DFT results

According to r2SCAN meta-GGA, CuNi8La3 in R3m, #160 has a reflectivity (450 nm) of 53 %, a reflectivity (550 nm) of 55 %, a reflectivity (633 nm) of 55 % and a reflectivity (650 nm) of 56 %.
According to r2SCAN with HSE06 band edges, the MnB/Si(110) metal-semiconductor junction (remark: this method failed its lab check) has an n-SBH of 0.54 eV and a p-SBH of 0.58 eV.